Computed values

| Formula | Symmetry | Method | Result |
|---|---|---|---|
| vacancy-ordered double perovskite rubidium hexachlorohafnate | Fm-3m, #225 | MACE-MPA-0 (machine-learned potential) | unit cell volume 1145 Å³; number of atoms in the cell 36 |
| Na2Hg2CaBi2 | R-3m, #166 | vdW-DF-C09 | unit cell volume (hexagonal axes) 605.9 Å³; number of atoms in the cell 21 |